With DFT-LDA, we obtain for Pb2Pt2SSe3 (No. 99) a volume of 21.3 Å³ per atom.

Calculations on Zr2NiIr intermetallic (No. 38) with r2SCAN meta-GGA yield an electrons per atom (filled shells, Zr 4d) of 3.0, a band centre from the Fermi level (filled shells, Zr 4d) of -2.45 eV, an electrons per atom (filled shells, Ni 3d) of 8.8, a band centre from the Fermi level (filled shells, Ni 3d) of -2.00 eV, an electrons per atom (filled shells, Ir 5d) of 8.0 and a band centre from the Fermi level (filled shells, Ir 5d) of -3.21 eV.